DFT results

- CsK2OCl [P4/mbm], on the lattice of RbK2OCl: HSE06 hybrid DFT calculated band gap 1.85 eV